| crystal | symmetry | method | result |
|---|---|---|---|
| γ-MoC | P6̄m2 | LDA | volume of the conventional unit cell (2 atoms) 20.05 Å³ |
| Ta1 Ti2 Zr1 | Fm3̄m | LDA | volume of the unit cell (16 atoms) 275.8 Å³; volume per atom 17.24 Å³ |